## La3Ir2 [R-3c]
DFT (r2SCAN) results
E_hull: 16 meV/atom
cohesive energy E_c: 5.94 eV per atom
electronic density of states at the Fermi level N(E_F): 0.43 per eV per atom
unrenormalised electronic heat capacity coefficient: 5.05 mJ/(mol K²)
density: 8.87 g/cc
DFT+SOC formation energy: -0.686 eV per atom

## Ti5SnGa2O2 [Amm2]
PBEsol+DMFT results
Sommerfeld parameter γ: 16.23 mJ/(mol K²)

## La8CoAu2 [C2/m]
DFT (r2SCAN) results
E_hull: 48 meV/atom
cohesive energy E_c: 4.23 eV per atom
electronic density of states at the Fermi level N(E_F): 0.98 per eV per atom
unrenormalised electronic heat capacity coefficient: 25.3 mJ/(mol K²)
density: 7.24 g/cc
DFT+SOC formation energy: -0.331 eV per atom

## SrCeZn4 [Imm2]
DFT (r2SCAN) results
E_hull: 12 meV/atom
cohesive energy E_c: 2.23 eV per atom
electronic density of states at the Fermi level N(E_F): 0.79 per eV per atom
unrenormalised electronic heat capacity coefficient: 11.16 mJ/(mol K²)
density: 6.03 g/cc